According to PET-OMat-S (machine-learned potential), Sn₂Pb₂MgSe₅ (space group Imm2, no. 44) has a volume of the conventional unit cell (20 atoms) of 549.1 Å³.

At the MACE-MPA-0 (machine-learned potential) level, ScInO₃ (space group P6₃/mmc, no. 194) shows a volume of the unit cell (Z = 2) of 131.8 Å³.

At the PBE level, MnGe₄Se₂Te₃ (space group I4mm, no. 107) shows a cell volume V of 502.0 Å³, a number of formula units Z of 2 and a volume per atom of 25.10 Å³.

According to PET-OMAD-S+D3(BJ) (machine-learned potential), InGaP2 (space group Aem2) has a cell volume V of 703.2 Å³, a number of atoms in the cell of 32 and a volume per atom of 21.97 Å³.